Computed values

| formula | symmetry | case | theory | remark | result |
|---|---|---|---|---|---|
| Ag(111)/BaMg2P2(0001) junction | - | - | r2SCAN+rVV10 | this method failed a lab check: work of separation | work of interfacial separation 1.10 J/m2 |
| monoclinic NiAu2GaO6 | No. 15 | at 600 kelvin | r2SCAN+U | - | median vg of heat-carrying phonons along the κ_max direction 2.1 km s⁻¹; median relaxation time τ of the heat carriers in the direction of maximum thermal conductivity 8.2 ps |
| tetragonal ordered BeGe0.5Si0.5P2 | No. 82 | Al-for-Ge substitution (AlGe), at the defect's most favorable μ limit | r2SCAN with HSE06 band edges | - | charge-state 0 formation energy (EF at the VB maximum) 1.05 eV; charge-state -1 formation energy (EF at the VB maximum) 1.11 eV |
| Cs3In2I5Br2 | I4/mmm | - | r2SCAN+rVV10 | - | VLT (10 nm film) 91 %; spectral width of the hyperbolic regime 0.51 eV; mean interband ε″ (800–2500 nm) 0.96 |
| tetragonal In14GaBi | No. 123 | - | r2SCAN meta-GGA | - | 5s-projected electron count per In site in the occupied bands 1.3; In 5s-band center vs. EF (occupied states) -4.47 eV; 5p-projected electron count per In site in the occupied bands 1.7; In 5p-band center vs. EF (occupied states) -3.66 eV; 4s-projected electron count per Ga site in the occupied bands 1.4; Ga 4s-band center vs. EF (occupied states) -4.94 eV |
| orthorhombic Gd2MnSbO7 | No. 74 | - | HSE06 hybrid DFT | - | calculated Eg 1.69 eV |
| orthorhombic CuInTeS | No. 24 | electrons in the conduction band | r2SCAN+SOC | The undoped crystal's own electrons and holes change the coefficient by 10 μV/K or more up to 10¹⁸ per cm³ at 600 K and up to 10¹⁹ at 900 K, and the second set's often at heavier doping and lower temperature too. Those values hang on the gap, and on giving electrons and holes the same relaxation time. r2SCAN usually makes a gap too narrow. HSE06 gives these bands a gap of 0.71 eV | S at carrier concentration 1e+18 cm⁻³ and T = 300 K -150 μV K⁻¹; S at carrier concentration 1e+19 cm⁻³ and T = 300 K -58 μV K⁻¹; S at carrier concentration 1e+20 cm⁻³ and T = 300 K -30 μV K⁻¹ |
| cubic Rb2MgSnF6 | No. 225 | - | r2SCAN meta-GGA | - | mean atomic volume 16.6 Å³/atom |